Calculated properties

| formula | symmetry | system | method | remark | result |
|---|---|---|---|---|---|
| CoPtZn2 | Fm-3m | - | PBEsol | - | mean atomic volume 13 A^3/atom |
| orthorhombic Mg₂SiO₄(100)/enargite Cu₃AsS₄(110) | - | - | r2SCAN+rVV10 | - | interfacial work of separation 0.45 J m-2; shortest nearest-neighbor distance across the interface 2.08 Å; interfacial dipole -0.37 eV |
| Na₂Pt₂Ge | C2/c, no. 15 | - | vdW-DF3-opt2 | - | mean atomic volume 21 A^3/atom |
| La2Co2SnSi | P4mm | - | r2SCAN | - | mean atomic volume 22 A^3/atom |
| ordered Ga₀.₅Al₀.₅PS₄ | P222, no. 16 | - | r2SCAN+rVV10 and r2SCAN | - | Raman shift of the strongest line 423 cm^-1; percent area of the most intense Raman band 33; scattering efficiency per unit path length and solid angle of the strongest Raman peak 530 ×10⁻⁹ per cm per sr; Raman scattering efficiency dS/dΩ summed over all modes 1600 ×10⁻⁹ per cm per sr; average ion-clamped dielectric constant 3.97 |
| ScMg2In | Cmcm | - | r2SCAN | - | electric field gradient (EFG) Vzz at scandium nuclei -1.05 ×10²¹ V/m²; Sc-site field-gradient asymmetry parameter 0.60; Sc quadrupolar coupling constant CQ (absolute value) 5.59 MHz; frequency of the uppermost Sc NQR line 1.15 MHz; electric field gradient (EFG) Vzz at magnesium nuclei 0.81 ×10²¹ V/m²; Mg-site field-gradient asymmetry parameter 0.32 |
| ordered Al₀.₅In₀.₅GaO₃ | P3₁, no. 144 | - | r2SCAN | - | mean atomic volume 14 A^3/atom |
| Sc₄SbSeBr₄ | P2/m, no. 10 | - | r2SCAN, for the best-conducting or the mean polarisation | above a zero of ε1 at 1.61 eV that is too damped to count | energy of the first plasmon for the polarisation of highest conductivity or averaged over polarisations 10.54 eV |
| amorphous 64.1HfO₂–25.4ZrO₂–10.5La₂O₃ (mol%) | - | - | r2SCAN+rVV10 | a learned potential made the glass; this method failed its lab check; its conductivities tend to be low | Allen–Feldman (AF) thermal conductivity at room temperature 0.794 W m⁻¹ K⁻¹; thermal diffusivity at room temperature 0.330 mm²/s |
| famatinite In₀.₂₅Ga₀.₇₅As | - | - | r2SCAN+D4+SOC | - | mean atomic volume 24 A^3/atom |
| YAuZn₂ | Cmcm, no. 63 | - | r2SCAN | - | unscreened plasma frequency 4.67 eV; square root of the mean-square Fermi velocity 5.15 ×10⁵ m/s; electrical resistivity times electron MFP 12.7 ×10⁻¹⁶ Ω m²; lowest plasma frequency ωp 4.34 eV; max. plasma freq. 5.11 eV; ρ0λ along the best axis 11.2 ×10⁻¹⁶ Ω m² |
| Nb₃O₅ | Cc, no. 9 | - | PBEsol+U | - | highest polar longitudinal optical phonon frequency 793 cm^-1 |
| CrCdO₆I | P312, no. 149 | (112̄0) surface, film 10.2 angstroms in thickness | r2SCAN | not the ground state | surface ionization potential (IP) 6.2 eV |
| CsAu(NH3) | C2/c | - | r2SCAN | - | electric field gradient (EFG) Vzz at cesium nuclei -4.79 ×10²¹ V/m²; Cs-site field-gradient asymmetry parameter 0.78; Cs quadrupolar coupling constant CQ (absolute value) 0.397 MHz; frequency of the uppermost Cs NQR line 0.080 MHz; electric field gradient (EFG) Vzz at nitrogen nuclei -7.53 ×10²¹ V/m²; N-site field-gradient asymmetry parameter 0.07 |
| ordered CrAs₀.₇₅P₀.₂₅ | Pmm2, no. 25 | - | r2SCAN | - | stiffness coefficient c11 190 GPa; stiffness coefficient c12 78.8 GPa; stiffness coefficient c13 59.8 GPa; stiffness coefficient c22 157 GPa; stiffness coefficient c23 87.6 GPa; stiffness coefficient c33 155 GPa |
| Ba2SrCaTe4 | P2/m | - | r2SCAN+rVV10 | - | stiffness coefficient c46 10.4 GPa |
| Ba₂Pd₄SnSb₃ | P4̄m2, no. 115 | - | r2SCAN | - | interband ε2 at 3 eV 7.2; interband ε2 at 5 eV 7.1 |
| Ba₃Bi₄O₁₂ | Im3̄m, no. 229 | (211) surface | r2SCAN+rVV10 | - | work function 4.6 eV |
| LiMnF4 | P21/c | - | PBEsol | - | net magnetic moment μ 0.7 Bohr magnetons per atom |
| Ti₆VRh₅ | Cmmm, no. 65 | - | r2SCAN | - | λ_dip (reflectance) 440 nm; dip reflectance 44 % |
| PtCu₅Al | R3m, no. 160 | - | r2SCAN | - | density of states within about 0.2 eV of the Fermi energy 0.344 states/eV per atom |
| Sr₂IrAu₃Sn₄ | P4̄m2, no. 115 | - | r2SCAN | - | bulk resistivity times mean free path along the axis where the product is largest 48.5 ×10⁻¹⁶ Ω m² |
| EuV₂PoO₈ | I4̄m2, no. 119 | - | HSE06 | HSE06 closes the semilocal gap, though in our runs on magnetic salts it nearly always widened so narrow a gap, so its electrons may have settled in another state | calculated spin-resolved band gap (one channel) 4.96 eV |
| SnBi | R3m, no. 160 | - | r2SCAN+rVV10 | - | net magnetic moment μ 0.0 Bohr magnetons per atom |